| Formula | Symmetry | Functional | Result |
|---|---|---|---|
| Fr2NaPuI6 | Fm-3m, #225 | r2SCAN+rVV10 shifted to the HSE06 gap | photon energy at which the direct absorption coefficient reaches 10 μm⁻¹ 5.14 eV; direct optical absorption coefficient α at λ = 589 nm 0.00 per μm; ideal solar conversion efficiency of a 0.5 micron thick PV cell without phonon-assisted absorption 1.0 % |
| Ra2LaPaO6 | Fm-3m, #225 | r2SCAN shifted to the HSE06 gap | photon energy at which the direct absorption coefficient reaches 10 μm⁻¹ 6.15 eV; direct optical absorption coefficient α at λ = 589 nm 0.00 per μm; ideal solar conversion efficiency of a 0.5 micron thick PV cell without phonon-assisted absorption 0.0 % |
| elpasolite Cs2KEuF6 | - | r2SCAN shifted to the HSE06 gap | photon energy at which the direct absorption coefficient reaches 10 μm⁻¹ 8.40 eV; direct optical absorption coefficient α at λ = 589 nm 0.00 per μm; ideal solar conversion efficiency of a 0.5 micron thick PV cell without phonon-assisted absorption 0.0 % |
| K2Pb2TeS2 | C2/m | r2SCAN shifted to the HSE06 gap + SOC | photon energy at which the direct absorption coefficient reaches 10 μm⁻¹ 1.68 eV; ideal solar conversion efficiency of a 0.5 micron thick PV cell without phonon-assisted absorption 29.3 % |
| Fr2KCuF6 | Fm-3m, #225 | r2SCAN shifted to the HSE06 gap | photon energy at which the direct absorption coefficient reaches 10 μm⁻¹ 4.29 eV; direct optical absorption coefficient α at λ = 589 nm 0.00 per μm; ideal solar conversion efficiency of a 0.5 micron thick PV cell without phonon-assisted absorption 0.0 % |
| double perovskite Ba2MgUO6 | - | r2SCAN shifted to the HSE06 gap + SOC | photon energy at which the direct absorption coefficient reaches 10 μm⁻¹ 5.01 eV; direct optical absorption coefficient α at λ = 589 nm 0.00 per μm; ideal solar conversion efficiency of a 0.5 micron thick PV cell without phonon-assisted absorption 0.4 % |
| Ca3Y2Si3O12 | Ia-3d, #230 | r2SCAN shifted to the HSE06 gap | photon energy at which the direct absorption coefficient reaches 10 μm⁻¹ 7.90 eV; direct optical absorption coefficient α at λ = 589 nm 0.00 per μm; ideal solar conversion efficiency of a 0.5 micron thick PV cell without phonon-assisted absorption 0.0 % |
| Rb2NaScAt6 | Fm-3m, #225 | r2SCAN+rVV10 shifted to the HSE06 gap | photon energy at which the direct absorption coefficient reaches 10 μm⁻¹ 3.34 eV; direct optical absorption coefficient α at λ = 589 nm 0.00 per μm; ideal solar conversion efficiency of a 0.5 micron thick PV cell without phonon-assisted absorption 4.2 % |
| Na3Mg2IrO6 | C2/m, #12 | r2SCAN shifted to the HSE06 gap | photon energy at which the direct absorption coefficient reaches 10 μm⁻¹ 1.59 eV; ideal solar conversion efficiency of a 0.5 micron thick PV cell without phonon-assisted absorption 28.2 % |
| Cs2NaLuAt6 | Fm-3m, #225 | r2SCAN+rVV10 shifted to the HSE06 gap | photon energy at which the direct absorption coefficient reaches 10 μm⁻¹ 3.94 eV; direct optical absorption coefficient α at λ = 589 nm 0.00 per μm; ideal solar conversion efficiency of a 0.5 micron thick PV cell without phonon-assisted absorption 0.5 % |
| Ra2YBiO6 | Fm-3m, #225 | r2SCAN shifted to the HSE06 gap | photon energy at which the direct absorption coefficient reaches 10 μm⁻¹ 4.33 eV; direct optical absorption coefficient α at λ = 589 nm 0.00 per μm; ideal solar conversion efficiency of a 0.5 micron thick PV cell without phonon-assisted absorption 0.1 % |
| Li4RhIrO6 | C2, #5 | r2SCAN shifted to the HSE06 gap | photon energy at which the direct absorption coefficient reaches 10 μm⁻¹ 1.23 eV; ideal solar conversion efficiency of a 0.5 micron thick PV cell without phonon-assisted absorption 28.5 % |
| CaSe2 | C2/c | r2SCAN+rVV10 shifted to the HSE06 gap | photon energy at which the direct absorption coefficient reaches 10 μm⁻¹ 1.73 eV; ideal solar conversion efficiency of a 0.5 micron thick PV cell without phonon-assisted absorption 26.5 % |